With HSE06+D3, we obtain for C20H8Se2 [P21/c] a volume of the unit cell (60 atoms) of 679.1 Å³.
With r2SCAN-L, we obtain for Bi4O7 [P-1] a cell volume of 345.2 Å³ and a number of atoms in the cell of 22.
With mBEEF, we obtain for Pt3Ga [R-3m] a unit cell volume (hexagonal axes) of 172.2 Å³ and a number of formula units Z of 3.
Calculations on InAlSb2 [P3m1] with PET-OMat-S (machine-learned potential) yield a unit cell volume of 133.1 Å³, a number of formula units Z of 1 and a volume per atom of 33.29 Å³.
Calculations on Ge2Sc2STe4 [Cm] with DFT-PBEsol yield a unit cell volume of 480.3 Å³ and a number of formula units Z of 2.
Calculations on CaZnPb [P63/mmc] with DFT-r2SCAN yield a volume of the unit cell (Z = 2) of 156.9 Å³ and a volume per atom of 26.15 Å³.
Calculations on antifluorite Mg2C with DFT-r2SCAN yield a unit-cell volume of 159.4 Å³, a number of atoms in the cell of 12 and a volume per atom of 13.29 Å³.
Calculations on Cs6OCl4 [R-3c] with r2SCAN+rVV10 yield a volume of the conventional unit cell (hexagonal axes) of 2467 Å³ and a number of atoms in the cell of 66.